formula  symmetry  functional  heat of formation [eV/atom]
AlGa3P3N  Amm2  PET-OMAD-S (machine-learned potential)  -0.4